Computed values

| Crystal | Symmetry | Functional | Result |
|---|---|---|---|
| Bi2CoPdO5 | P2/m, No. 10 | r2SCAN+U | shear modulus μ 22 GPa; tensile modulus 61 GPa |
| C18H20N2O14S2 | P-1, No. 2 | r2SCAN+rVV10 | shear modulus μ 5.0 GPa; tensile modulus 13.9 GPa; Poisson's coefficient ν 0.38; volumetric mass density 1.73 g cm⁻³; bulk modulus of elasticity 17.1 GPa; A^U 6.8 |
| ordered Hf0.5Ti0.5Os | Fm-3m, No. 225 | r²SCAN | shear modulus μ 129 GPa; tensile modulus 330 GPa |
| Sr2ScTaS6 | P2_1/c, No. 14 | r²SCAN | shear modulus μ 39.9 GPa; tensile modulus 102 GPa; Poisson's coefficient ν 0.28; volumetric mass density 4.35 g cm⁻³; bulk modulus of elasticity 75.2 GPa; A^U 0.27 |
| MgNi4Ag | F-43m, No. 216 | r²SCAN | shear modulus μ 72.4 GPa; tensile modulus 187 GPa; Poisson's coefficient ν 0.29; volumetric mass density 7.99 g cm⁻³; bulk modulus of elasticity 151 GPa; A^U 0.08 |
| Mg4Au3Bi | R-3m, No. 166 | r²SCAN | shear modulus μ 19.6 GPa; tensile modulus 53.4 GPa; Poisson's coefficient ν 0.36; volumetric mass density 9.26 g cm⁻³; bulk modulus of elasticity 62.1 GPa; A^U 2.9 |
| Mg4Ru2GeSi | P-6m2 | r²SCAN | shear modulus μ 52.0 GPa; tensile modulus 133 GPa; Poisson's coefficient ν 0.28; volumetric mass density 4.85 g cm⁻³; bulk modulus of elasticity 89.9 GPa; A^U 0.42 |
| Nb3V3Sn2 | R32, No. 155 | r²SCAN | shear modulus μ 50.8 GPa; tensile modulus 137 GPa; Poisson's coefficient ν 0.34; volumetric mass density 8.10 g cm⁻³; bulk modulus of elasticity 146 GPa; A^U 0.23 |
| Y5Zn2Sb | I4/mcm, No. 140 | r²SCAN | shear modulus μ 35.3 GPa; tensile modulus 88.8 GPa; Poisson's coefficient ν 0.26; volumetric mass density 5.52 g cm⁻³; bulk modulus of elasticity 60.7 GPa; A^U 0.46 |
| V13Mo2 | P-1, No. 2 | r²SCAN | shear modulus μ 55.4 GPa; tensile modulus 150 GPa; Poisson's coefficient ν 0.35; volumetric mass density 6.90 g cm⁻³; bulk modulus of elasticity 166 GPa; A^U 0.70 |
| ScTa2Al4 | I4/mmm, No. 139 | r²SCAN | shear modulus μ 90.7 GPa; tensile modulus 222 GPa; Poisson's coefficient ν 0.22; volumetric mass density 6.92 g cm⁻³; bulk modulus of elasticity 132 GPa; A^U 0.32 |
| Fe2Co5Ir | I4/mmm, No. 139 | r²SCAN | shear modulus μ 102 GPa; tensile modulus 265 GPa; Poisson's coefficient ν 0.30; volumetric mass density 10.6 g cm⁻³; bulk modulus of elasticity 217 GPa; A^U 1.9 |